DFT results

## monoclinic diyttrium triselenide [C2/m], under biaxial strain of +3% in the (001) plane
PBEsol results
lowest optical phonon at the zone centre (negative if imaginary): 70.88 cm⁻¹

## 4H-copper [P6₃/mmc]
PBEsol results
lowest optical phonon at the zone centre (negative if imaginary): 80.71 cm⁻¹

## orthorhombic ScCoIr₂B₂ [Cccm]
PET-OMat-S (machine-learned potential) results
lowest optical phonon at the zone centre (negative if imaginary): 40.75 cm⁻¹

## rhombohedral Sc₂In₂S [R3̄m], -1% [112̄0] uniaxial strain
r²SCAN results
lowest optical phonon at the zone centre (negative if imaginary): 51.10 cm⁻¹

## Pd2AgZn [Fm-3m], at 8 GPa
PET-OMAD-S (machine-learned potential) results
lowest optical phonon at the zone centre (negative if imaginary): 163.9 cm⁻¹

## rhombohedral Al₅P₃As₂ [R3m]
r²SCAN results
lowest optical phonon at the zone centre (negative if imaginary): 60.28 cm⁻¹
mean lattice thermal conductivity at 300 K: 55.14 W/(m K)
lattice thermal conductivity across the c axis at 300 K: 65.83 W/(m K)
mean lattice thermal conductivity at 300 K with a single isotope of each element: 55.14 W/(m K)

## tetragonal SrMo₂O₄ [I4₁/amd]
PBEsol results
lowest optical phonon at the zone centre (negative if imaginary): -281.0 cm⁻¹

## hexagonal K₄Na₂PBi [P6̄m2]
PBEsol results
lowest optical phonon at the zone centre (negative if imaginary): 48.02 cm⁻¹

## tetragonal Ta₂W₂Mo [I4mm], +1% [100] uniaxial strain
PBEsol results
lowest optical phonon at the zone centre (negative if imaginary): 95.59 cm⁻¹

## FeAs2 [I4/mcm]
PET-OMat-S (machine-learned potential) results
lowest optical phonon at the zone centre (negative if imaginary): 100.8 cm⁻¹

## hexagonal La₃RhAg₂In₃ [P6̄2m]
PET-OMAD-S (machine-learned potential) results
lowest optical phonon at the zone centre (negative if imaginary): -52.88 cm⁻¹

## NbCuSn [P63/mmc]
HSE06 results
lowest optical phonon at the zone centre (negative if imaginary): 69.13 cm⁻¹